monoclinic Cr5Se8 (space group C2/m) | DFT (r2SCAN) | atomic volume: 22.9 Å3/atom